DFT results

1. NbAg2Au2 (Cm): HSE06 volume 17.3 Å³ per atom
2. Tl2SrTe2 (P-3m1): HSE06 calculated least direct gap 1.92 eV, calculated band gap with spin-orbit coupling 1.14 eV
3. BaSr2Zn4 (Immm): PET-OMat-S (machine-learned potential) shear modulus (Hill average) 10.26 GPa, Young's modulus (Hill average) 27.05 GPa, Poisson's ratio (Hill average) 0.319, longitudinal speed of sound in a polycrystal 2.958 km/s, transverse speed of sound in a polycrystal 1.526 km/s, elastic Debye temperature 162.1 K
4. ScHfGe4 (Amm2): r2SCAN elastic constant (C44) 73.4 GPa, elastic constant (C55) 83.2 GPa, elastic constant (C66) 98.5 GPa